Crystal	Space group	Method	Result
tetragonal Nb2Zr	No. 139	DFT (r2SCAN)	energy above hull (E_hull) 55 meV per atom; crystal binding energy relative to isolated atoms 6.13 eV atom⁻¹; DOS(EF) 1.36 per eV per atom; Sommerfeld parameter γ from the bare DOS at EF 9.63 mJ/(mol K²); theoretical density 7.77 g/cm^3
tetragonal Al5Rh4Ta	No. 123	DFT (r2SCAN)	energy above hull (E_hull) 20 meV per atom; crystal binding energy relative to isolated atoms 5.75 eV atom⁻¹; DOS(EF) 0.27 per eV per atom; Sommerfeld parameter γ from the bare DOS at EF 6.4 mJ/(mol K²); theoretical density 8.71 g/cm^3; energy of formation including the spin-orbit interaction -0.982 eV atom⁻¹
hexagonal InMoTaC	No. 187	PBEsol+DMFT	Sommerfeld coefficient 4.444 mJ/(mol K²)
tetragonal GaHg2CuSe4	No. 82	r2SCAN+rVV10, harmonic	r2SCAN first phonon gap ω_top/ω_bottom (no gap = 1) 1.08; zero-point energy (ZPE) calculated with r2SCAN 24.0 meV per atom; phonon entropy at 298 K calculated with r2SCAN 344.8 J/(mol K)
rhombohedral Ru3Zr2Sb2	No. 160	DFT (r2SCAN)	Cv (T = 50 K) 38.5 J/(mol K); Cv (T = 100 K) 107.8 J/(mol K); Cv (T = 200 K) 153.3 J/(mol K); Cv (T = 298 K) 164.5 J/(mol K); Cv (T = 600 K) 172.2 J/(mol K); Cv (T = 1000 K) 173.6 J/(mol K)
Ni3Co4Ru	P4/mmm	PBEsol+DMFT	Sommerfeld coefficient 105.44 mJ/(mol K²)
tetragonal MoCu2Se4	No. 111	r2SCAN+rVV10	vibrational entropy at 50 K 36.4 J/(mol K); vibrational entropy at 100 K 94.5 J/(mol K); vibrational entropy at 200 K 186.2 J/(mol K); vibrational entropy at 298 K 249.9 J/(mol K); vibrational entropy at 600 K 367.5 J/(mol K); vibrational entropy at 1000 K 455.7 J/(mol K)
monoclinic VTaO5	No. 14	a learned potential, harmonic, at constant volume, on a structure that the potential relaxed and DFT didn't	MLIP harmonic CV(298 K) 129.5 J/(mol K)